Within r²SCAN with HSE06 band edges, a Mg atom occupying an Al lattice site in monoclinic Al2 O7 Si2 (C2/c, no. 15) (growth conditions giving the lowest defect formation energy) (remark: further charges may be stable) is found to have a formation energy with the Fermi level at midgap of 0.04 eV.
Within r²SCAN+rVV10 with HSE06 band edges, a Fe atom occupying a K lattice site in monoclinic As2 B1 K3 (C2/c, no. 15) (8f position, fractional coordinates 0.2, 0.45, 0.98, synthesis conditions most favouring the defect) is found to have a formation energy with the Fermi level at midgap of 3.09 eV.
Within r²SCAN+rVV10 with HSE06 band edges, a Mg-on-Ba antisite defect in orthorhombic Ba2 Bi2 Mg1 (Cmc2_1, no. 36) (4a position (0, 0.03, 0), optimal growth conditions for forming this defect) is found to have a formation energy with the Fermi level at midgap of 0.85 eV.
A Ba atom occupying a Cs lattice site in β-Cs2I4O11 (4e (0.12, 0.25, 0.06), μi from equilibrium with the host's decomposition phases) was studied in r²SCAN with HSE06 band edges, where its formation energy with the Fermi level at midgap equals 1.55 eV.
A N-on-Zn antisite defect in orthorhombic N3 V1 Zn2 (Cmc2_1, no. 36) (in equilibrium with the competing phases the host would decompose into) was studied in r²SCAN with HSE06 band edges, where its formation energy with the Fermi level at midgap equals 5.32 eV.
A vacant O site in cubic ordered BaZr0.5Ti0.5O3 (Fm-3m, no. 225) (growth conditions giving the lowest defect formation energy) was studied in r²SCAN with HSE06 band edges, where its formation energy with the Fermi level at midgap equals -2.18 eV.
A native Mg interstitial in hexagonal Mg2 Mo3 O8 (P6_3mc, no. 186) (growth conditions giving the lowest defect formation energy) was studied in r²SCAN with HSE06 band edges (remark: further charges may be stable), where its formation energy with the Fermi level at midgap equals 0.78 eV.
A H interstitial in orthorhombic F1 S1 Sr1 (Cmce, no. 64) (growth conditions giving the lowest defect formation energy) was studied in r²SCAN with HSE06 band edges, where its formation energy with the Fermi level at midgap equals 1.10 eV.
Within r²SCAN with HSE06 band edges, a H interstitial in orthorhombic K1 Na1 S1 (Pnma, no. 62) (growth conditions giving the lowest defect formation energy) is found to have a formation energy with the Fermi level at midgap of 1.56 eV.
Within r²SCAN with HSE06 band edges, a vacant K site in orthorhombic potassium triniobate (Cmcm, no. 63) (growth conditions giving the lowest defect formation energy) (remark: further charges may be stable) is found to have a formation energy with the Fermi level at midgap of 1.71 eV.
Within r²SCAN with HSE06 band edges, a vacant Hf site in monoclinic Hf3 O8 Sn1 (P2, no. 3) (1a position (0, 0, 0), optimal growth conditions for forming this defect) is found to have a formation energy with the Fermi level at midgap of 5.05 eV.
N on S's site in Cu2MgSnS4 (I-42m) (in the growth that favours it most) was studied in r²SCAN with HSE06 band edges, where its formation energy with the Fermi level at midgap equals 2.64 eV.
Within r²SCAN with HSE06 band edges, a Mg atom occupying a Cu lattice site in triclinic Cu2 S3 Se1 Sn1 Zn1 (P1, no. 1) (1a position (0.21, 0.74, 0.47), optimal growth conditions for forming this defect) is found to have a formation energy with the Fermi level at midgap of 0.58 eV.
A Li interstitial in rutile hafnium oxide (growth conditions giving the lowest defect formation energy) was studied in r²SCAN with HSE06 band edges (remark: further charges may be stable), where its formation energy with the Fermi level at midgap equals -0.92 eV.
A N atom occupying an O lattice site in trigonal Bi1 Ga1 O6 Te1 (P312, no. 149) (growth conditions giving the lowest defect formation energy) was studied in r²SCAN with HSE06 band edges (remark: further charges may be stable), where its formation energy with the Fermi level at midgap equals 3.46 eV.
A Pb atom occupying a Bi lattice site in monoclinic Bi6 O15 P2 Zn1 (C2, no. 5) (4c site at fractional coordinates (0.07, 1.01, 0.92), growth optimized for forming this defect) was studied in r²SCAN with HSE06 band edges (remark: further charges may be stable), where its formation energy with the Fermi level at midgap equals 0.22 eV.